Simulation summary

Compound; Symmetry; System; Theory; Remark; Result; lab value
Ru2Pt; P-3m1, #164; -; r2SCAN; -; "Bader partial charge averaged over Ru sites 0.14 e; Bader partial charge averaged over Pt sites -0.28 e"; -
LaAlF6; Fm-3m, #225; -; SevenNet-l3i5 (machine-learned potential); -; lowest zone-center optical phonon frequency (negative if imaginary) -26.17 1/cm; -
K2NiF6; Fm-3m, #225; -; r²SCAN+U; -; "electron Fröhlich coupling constant 8.56; Fröhlich α (holes) 13.2; mean polar LO phonon energy 29 meV"; -
TiMoIr2Co4; Amm2, #38; -; AM05; doubtful: it includes the strain energy of another functional's geometry; ΔE_f -0.3 eV atom⁻¹; -
CdAg2VS4; I-4, #82; -; WC; -; "density of states within about 0.2 eV of the Fermi energy 0.358 states/eV per atom; spin polarisation near the Fermi level 99.97 %; largest local magnetic moment (spin contribution) 1.040 μB"; -
(110) GdRhTe surface; F-43m, #216; -; r2SCAN; -; WF 3.2 eV; -
Sc3BiTe2; Immm, #71; -; PET-OMAD-S (machine-learned potential); -; ΔE_f -1.1 eV atom⁻¹; -
TaCo3Zn2; P4/mmm, #123; -; HSE06; "doubtful: the cell isn't fully relaxed; without LO-TO splitting"; highest-frequency Γ mode without LO–TO splitting 269 1/cm; -
La4GaTeSe2; P2/m, #10; -; r²SCAN+rVV10; -; Fermi-level DOS including spin-orbit effects 0.55 per eV per atom; -
ZrCr2/AlGaN2(000-1) interface; -; -; r2SCAN; -; γ_int -0.14 J/m2; -
InCrS3; P2_1/m, #11; -; r²SCAN+rVV10 shifted to the HSE06 gap; -; "theoretical E_onset − E_g 0.57 eV; E_onset (direct absorption, α = 10/μm) 2.75 eV; direct contribution to the absorption coefficient at 589 nm 0.00 per μm; η_max of an ideal 0.5 μm thick solar cell (direct transitions only) 12.5 %"; -
TiTa4Nb5; P4/mmm, #123; -; r2SCAN; -; "orbital-resolved DOS at E_F for Ti 3d (eV⁻¹ per Ti atom) 1.26; orbital-resolved DOS at E_F for Ta 5d (eV⁻¹ per Ta atom) 1.06; orbital-resolved DOS at E_F for Nb 4d (eV⁻¹ per Nb atom) 1.14"; -
Ta4C2SbP; P-6m2; -; r2SCAN; -; "ω_p 4.78 eV; rms electron group velocity at E_F 5.52 ×10⁵ m/s; product of resistivity and mean free path 12.9 ×10⁻¹⁶ Ω m²; lowest plasma frequency ω_p 4.76 eV; ħω_p (max) 4.80 eV; ρλ product along the best axis 12.6 ×10⁻¹⁶ Ω m²"; -
ordered ScAs0.5P0.5; P6_3/mmc, #194; -; HSE06; -; theoretical bandgap energy 0.0 eV; -
wurtzite GaAs; P6_3mc, #186; -; HSE06; -; theoretical bandgap energy 1.3 eV; GaAs (phase not stated): band gap 1.43 eV (low-temperature grown)
Imma Zn2SnO4(100) [spinel (110)] on F-43m ScNiBi(110); -; -; r²SCAN+rVV10; -; "separation work 2.17 J/m2; shortest distance across the interface 1.91 Å; interface dipole (ID) 1.40 eV"; -
Y4Ga2N; I4/mmm; -; r2SCAN; -; "electron occupation of the 4d subshell per yttrium atom 1.8; occupied Y 4d band center relative to the Fermi level -1.92 eV; electron occupation of the 4s subshell per gallium atom 1.2; occupied Ga 4s band center relative to the Fermi level -5.91 eV; electron occupation of the 4p subshell per gallium atom 2.6; occupied Ga 4p band center relative to the Fermi level -1.16 eV"; -
ZnN6; C2, #5; -; r2SCAN; -; atomic volume 14 Å³ per atom; -
NiAg3; P4/nmm, #129; -; EAM (force field); -; "isotropic shear modulus μ (Hill approximation) 32.42 GPa; polycrystalline Young's modulus (Hill) 88.28 GPa; stiffness matrix element C11 155.7 GPa; stiffness matrix element C12 67.32 GPa; stiffness matrix element C13 97.46 GPa; stiffness matrix element C33 121.3 GPa"; -
Ga5AlP3As3; P3m1; Hg substituting for Ga (site 1 of 5), 1 in 15; r²SCAN+rVV10+SOC; -; energy of substitution 1.7 eV; -
(10-1) double perovskite Ca2FeOsO6 surface; P2_1/c, #14; half a plane of O termination above half a plane of O, O, Ca2FeOs, O, 2 O, 2 O and O, from the bulk band edges; HSE06; -; surface electron affinity χ 3.6 eV; -
Ir2Te2BrCl; Pmm2, #25; -; r²SCAN+rVV10; -; "ω_p 1.02 eV; rms electron group velocity at E_F 4.82 ×10⁵ m/s; product of resistivity and mean free path 265 ×10⁻¹⁶ Ω m²; lowest plasma frequency ω_p 0.21 eV; ħω_p (max) 1.73 eV; ρλ product along the best axis 96.5 ×10⁻¹⁶ Ω m²"; -
Zn3MnF8; Cm, #8; -; r²SCAN+U; -; specific heat capacity at constant volume c_V (T = 298 K) 0.647 J g⁻¹ K⁻¹; -
Bi3(TeO6)(BO3); P63; -; HSE06, corrected for spin-orbit coupling; -; theoretical lowest direct bandgap 3.77 eV; -